Calculated properties

## rock-salt NbN
PET-MAD corrected by r2SCAN, by thermodynamic integration results
heat of fusion by a potential corrected by DFT: 81.6 kJ/mol
volume change on fusion from a machine-learning potential with DFT corrections: 19.0 %
melting point: 3008 K
experiment: melting point = 2477 K (cubic, approximate, unreliable, nitrogen loss on heating)

## pyrochlore Gd2Hf2O7
PET-OMat corrected by r2SCAN, by thermodynamic integration results
heat of fusion by a potential corrected by DFT: 224 kJ/mol
volume change on fusion from a machine-learning potential with DFT corrections: 5.3 %
melting point: 2460 K
experiment: melting point = 2440 °C (pyrochlore, congruent)

## double perovskite Sr2NdRuO6
PET-OMat corrected by r2SCAN, by thermodynamic integration results
heat of fusion by a potential corrected by DFT: 214 kJ/mol
volume change on fusion from a machine-learning potential with DFT corrections: 18.0 %
melting point: 1951 K